Calculated properties

compound & space group & method & result \\
\hline
PbMgS2 & R-3m & PBEsol+D3(BJ) & unit cell volume (hexagonal axes) 248.6 Å³; number of atoms in the cell 12; volume per atom 20.72 Å³ \\
NaLaS2 & R-3m & PBEsol+D3(BJ) & unit cell volume (hexagonal axes) 282.1 Å³; number of formula units Z 3; volume per atom 23.51 Å³ \\
L11 PtCu & - & SevenNet-0 (machine-learned potential) & unit-cell volume (hexagonal axes) 84.25 Å³; number of formula units Z 3 \\
orthorhombic CaLuSi$_2$ & No. 38 & HSEsol & cell volume V (8 atoms) 169.0 Å³ \\
CsS3 & P-1 & GGA-PBEsol & unit cell volume 478.6 Å³; number of atoms in the cell 16 \\
In2Si2O7 & Fd-3m & PET-OMAD-S (machine-learned potential) & conventional cell volume (Z = 8) 845.1 Å³ \\
tetragonal BaZn$_4$Si$_3$ & No. 123 & r²SCAN & conventional cell volume 151.4 Å³; number of atoms in the cell 8 \\
WAg2Cu & P4/mmm & EAM (force field) & unit cell volume 64.69 Å³; number of atoms in the cell 4 \\
tetragonal BaCu$_2$As$_2$ & No. 129 & r²SCAN & unit-cell volume (10 atoms) 199.1 Å³ \\
monoclinic SiGe & No. 8 & GGA-PBEsol & conventional cell volume 257.4 Å³; number of formula units Z 6; volume per atom 21.45 Å³ \\
trigonal CaMn$_2$O$_8$ & No. 164 & MACE-MPA-0+D3(BJ) (machine-learned potential) & conventional cell volume 171.6 Å³; number of formula units Z 1; volume per atom 15.60 Å³ \\
tetragonal Co$_4$NiAl$_5$ & No. 123 & r²SCAN & cell volume (10 atoms) 113.6 Å³ \\
triclinic V$_9$Se$_8$ & No. 1 & r²SCAN & cell volume V (17 atoms) 287.8 Å³; volume per atom 16.93 Å³ \\
tetragonal RuPt$_2$Al$_3$ & No. 123 & GGA-PBEsol & unit cell volume 83.01 Å³; number of atoms in the cell 6 \\
WMoF6 & R-3 & r²SCAN+U & unit-cell volume (hexagonal axes) 341.3 Å³; number of atoms in the cell 24 \\
trigonal NaIrS$_2$ & No. 156 & PET-OMat-S (machine-learned potential) & unit cell volume 79.43 Å³; number of atoms in the cell 4; volume per atom 19.86 Å³ \\
tetragonal Mg$_2$Ti$_2$Cu$_2$O & No. 139 & r²SCAN & cell volume V (14 atoms) 218.5 Å³ \\
Na2CdBr4 & Cmmm & LDA & unit cell volume (14 atoms) 376.0 Å³ \\
MgCaO2 & Pmmn & r²SCAN & cell volume V 92.87 Å³; number of atoms in the cell 8 \\
orthorhombic Hg$_2$ZnTe$_3$ & No. 44 & GGA-PBE & unit cell volume (Z = 2) 410.1 Å³ \\
monoclinic TiNb$_4$ & No. 12 & PET-OMAD-S (machine-learned potential) & cell volume (Z = 2) 172.8 Å³ \\
InGaS2 & R3m & r²SCAN+D3(BJ) & unit-cell volume (hexagonal axes) 285.0 Å³; number of atoms in the cell 12 \\
trigonal InGa$_2$SbAs$_2$ & No. 156 & GGA-PBE & volume of the conventional unit cell 166.6 Å³; number of atoms in the cell 6 \\
orthorhombic Na$_2$Ga$_2$GeS$_6$ & No. 43 & r²SCAN+D4 & unit cell volume 2043 Å³; number of atoms in the cell 88 \\
hexagonal ordered Hf$_{0.5}$Ti$_{0.5}$B$_2$ & No. 191 & r²SCAN & conventional cell volume 55.20 Å³; number of atoms in the cell 6 \\
orthorhombic IrCu$_3$Al$_2$ & No. 65 & HSE06 & cell volume (12 atoms) 157.5 Å³ \\
rhombohedral CdSnI$_4$ & No. 166 & optB86b-vdW & unit cell volume (hexagonal axes, Z = 6) 1369 Å³ \\
CaGaAlSe4 & P4/nbm & r²SCAN+rVV10 & volume of the conventional unit cell (14 atoms) 346.4 Å³ \\
PdPt3SiGe3 & Pm & r²SCAN & volume of the unit cell 128.4 Å³; number of formula units Z 1; volume per atom 16.05 Å³ \\
HfTi5C3N3 & P4mm & GGA-PBEsol & unit cell volume 120.3 Å³; number of formula units Z 1 \\
Ca2CuAuZn4Sn2 & Amm2 & rev-vdW-DF2 & conventional cell volume 427.2 Å³; number of formula units Z 2; volume per atom 21.36 Å³ \\
NaBiS2 & Cm & GGA-PBEsol & volume of the unit cell (32 atoms) 754.6 Å³ \\